{"compound": "Cs2GeF4Br2", "space_group": "I4/mmm", "method": "HSE12s", "unit-cell volume [Å³]": 528.1, "number of formula units Z": 2, "volume per atom [Å³]": 29.34}